KYS2 (space group P-3m1) by DFT (PBEsol) → static k value 12
Ca$_{3}$Ta on a-SiO$_{2}$ by r2SCAN with HSE06 band edges (remark: a learned potential made the glass; doubtful) → hole barrier height 6.269 eV
Cu4O3 (space group I41/amd) by harmonic phonons (r2SCAN, with PBEsol+U's Born charges) → phonon zero-point energy computed with the r2SCAN functional 57.8 meV/atom, highest frequency in the r²SCAN phonon dispersion 668 1/cm, lowest wavenumber of the cell-doubling phonons calculated with r2SCAN (negative if imaginary) 38 1/cm, first phonon band gap edge ratio from r2SCAN (upper/lower, 1 when there is no gap) 1, harmonic vibrational heat capacity per unit volume at 298 K calculated with r2SCAN 2.8 MJ/(m³·K)
ZrTiTe$_{4}$ (space group P2/m), biaxially strained by +2.4% in the (100) plane by DFT (LDA) → mean atomic volume 27 Å³ per atom
Cd$_{5}$Te$_{4}$S (space group R3m) by phonons at Γ and the response to a field (r2SCAN+rVV10) → static dielectric constant used in AMSET 10.7, effective PO phonon energy ħω_PO 23 meV
AlGaSb$_{2}$(110)/TaC interface by r2SCAN with HSE06 band edges (remark: this method failed a lab check: a barrier's change between two contacts on one III–V crystal; this method failed a lab check: a barrier's change between two nitrides or other such compounds on Si or Ge) → electron barrier height 0.212 eV, hole barrier height 0.636 eV
MgFe$_{4}$Sn$_{6}$ (space group I$\bar{4}$2m) by DFT (r2SCAN) → shear modulus of elasticity 41.1 GPa, tensile modulus 104 GPa, Poisson's coefficient ν 0.26, ρ 7.31 g/cm3, K 72.2 GPa, universal elastic anisotropy index 0.19
Sr$_{2}$La$_{6}$Cu$_{3}$TiO$_{16}$ (space group Cmmm) by r2SCAN+U → average Bader charge of Sr 1.60 e, average Bader charge of La 2.11 e, average Bader charge of Cu 1.17 e, average Bader charge of Ti 2.33 e, average Bader charge of O -1.36 e
Cu2HfSe3 (space group C2/m), interstitial H by r2SCAN with HSE06 band edges → (−/+) transition level above the valence band 0.82 eV, (−/+) transition level below the conduction band 0.45 eV
Ga4AsP2Bi (space group P-42m) by PET-OMat-S+D3(BJ) (machine-learned potential) → G$_{VRH}$ 37.24 GPa, VRH-averaged elastic modulus E 93.01 GPa, maximum phonon frequency at Γ (simulation cell) 321.4 1/cm, formation energy referenced to the P$\bar{4}$3m phases of Ga$_{4}$As$_{3}$Bi and Ga$_{4}$P$_{3}$Bi 3.077 meV/atom, ν$_{VRH}$ 0.249, longitudinal wave speed c$_{L}$ in a polycrystal 4.500 km s⁻¹
Mg$_{4}$SiGeO$_{8}$ (space group P3m1) by DFT (PBEsol) → mean atomic volume 11 Å³ per atom
Mg$_{6}$IrPd$_{5}$ (space group Cmmm) by DFT (r2SCAN) → ΔE$_{f}$ -0.7 eV/atom
Ca$_{3}$Au$_{4}$Al$_{7}$ (space group C2/m) by DFT (r2SCAN) → CIELAB lightness L* 84, a* (CIELAB colour) -1, CIELAB b* 3, CIELAB chroma C* 3
CsY$_{2}$TlS$_{4}$ (space group P$\bar{6}$m2), same cell size and shape as CsY$_{2}$TlSe$_{4}$ by MACE-MPA-0 (machine-learned potential) → lowest zone-centre optic mode frequency (negative when imaginary) 16.61 1/cm
Ag$_{2}$Al$_{2}$Te$_{3}$S (space group C2), (110)-oriented surface, Te termination above Al, Te and Al, from the bulk band edges by hybrid DFT (HSE06) → conduction band minimum below the vacuum level 3.8 eV
Sr$_{2}$Al$_{3}$Si$_{4}$ (space group Cmce) by DFT (r2SCAN) → average Bader charge of Sr 1.30 e, average Bader charge of Al 1.45 e, average Bader charge of Si -1.74 e
VTi2Si2C5 (space group P3m1), +1.5% biaxial strain in the (11-20) plane by DFT (PBEsol) → out-of-plane strain normal to (11$\bar{2}$0) -1.094 %
Rh$_{2}$WGa (space group P4/mmm) by DFT (r2SCAN) → Re ε$_{r}$ at 633 nm wavelength 2.5, Im(ε) at 633 nm 29
YMg (space group P4/nmm) by DFT (r2SCAN) → average Bader charge of Mg -0.46 e
GeHfO$_{3}$ (space group Pm$\bar{3}$m) by DFT (PBEsol) → mean atomic volume 14 Å³ per atom
LaSr$_{4}$ (space group R$\bar{3}$m) by AM05 → mean atomic volume 46 Å³ per atom
WPtS$_{2}$Se$_{2}$ (space group C2/m) by GAM → average DOS within approximately ±0.4 eV of the Fermi level 0.394 states/eV per atom
KHgScBr6 (space group P-31c) by r2SCAN+rVV10 → per-atom electron population of the occupied K(3p) states 6.0, potassium 3p band centre (filled states only, valence band top at zero) -11.93 eV, per-atom electron population of the occupied Hg(5d) states 10, mercury 5d band centre (filled states only, valence band top at zero) -5.35 eV, per-atom electron population of the occupied Sc(3d) states 1.5, per-atom electron population of the occupied Br(4p) states 5.5
dimanganese phosphide (space group P4/nmm) by PBEsol+DMFT (remark: not the ground state) → maximum long-time d-shell magnetic moment in the paramagnetic phase 2.756 μB, largest instantaneous d-electron local moment 3.134 μB
Ca4As3 (space group Pbam), N on As's site, site 8i at 0.16 0.18 0.23, in the growth that favours it most by r2SCAN+rVV10 with HSE06 band edges (remark: further charges may be stable) → E$_{form}$ at the VBM (q = +2) 0.87 eV, E$_{form}$ at the VBM (q = 0) 1.31 eV, E$_{form}$ at the VBM (q = -1) 2.36 eV
HfZr$_{3}$C$_{2}$ (space group P$\bar{3}$m1) by PET-OMAD-S (machine-learned potential) → elastic stiffness constant C$_{44}$ 5.66 GPa, ν$_{VRH}$ 0.371
CaY$_{2}$In$_{3}$ (space group P4/mmm) by DFT (r2SCAN) → plasma frequency ω$_{p}$ 3.80 eV, Fermi velocity v$_{F}$ (rms) 4.92 ×10⁵ m/s, λ × ρ$_{0}$ 20.3 ×10⁻¹⁶ Ω m², ħω_p,min 3.75 eV, max. plasma freq. 3.82 eV, resistivity–mean free path product along the best axis 17.9 ×10⁻¹⁶ Ω m²
NaVO$_{2}$F$_{2}$ (space group P2$_{1}$), O monovacancy (v$_{O}$), Wyckoff position 2a at (0.22, 0.04, 0.56), chemical potentials most favourable to the defect by r2SCAN with HSE06 band edges (remark: further charges may be stable) → E$_{form}$ at the VBM (q = +2) -4.62 eV, E$_{form}$ at the VBM (q = +1) -2.17 eV
YBi$_{2}$O$_{4}$F (space group P4/mmm) by DFT (r2SCAN) → EFG V$_{zz}$ (O) -6.78 ×10²¹ V/m², quadrupole asymmetry parameter for oxygen 0.86, magnitude of the O quadrupole coupling constant 4.20 MHz, highest zero-field quadrupole resonance frequency of the O nuclei 1.14 MHz, EFG V$_{zz}$ (F) -0.92 ×10²¹ V/m², quadrupole asymmetry parameter for fluorine 0.00
Ba$_{3}$As$_{2}$S$_{8}$ (space group P2$_{1}$/c) by r2SCAN+rVV10 → E_above_hull 0.0 meV/atom, cohesive energy of the solid 4.21 eV/atom, ρ 3.91 g/cm3
Li$_{6}$Ti$_{2}$O$_{7}$ (space group P$\bar{1}$) by DFT (r2SCAN) → hole effective mass m$_{h}$* at 4° from [001] 1.3 m0, hole effective mass m$_{h}$* at 15° to the [110] axis 2.8 m0, hole effective mass m$_{h}$* at 17° to the [1$\bar{1}$0] axis 4.6 m0
In$_{7}$IrTaO$_{8}$ (space group F$\bar{4}$3m) by DFT (r2SCAN) → per-atom electron population of the occupied In(5s) states 1.0, indium 5s band centre (filled states only, Fermi level at zero) -5.47 eV, per-atom electron population of the occupied In(5p) states 1.1, indium 5p band centre (filled states only, Fermi level at zero) -4.61 eV, per-atom electron population of the occupied Ir(5d) states 8.1, iridium 5d band centre (filled states only, Fermi level at zero) -2.96 eV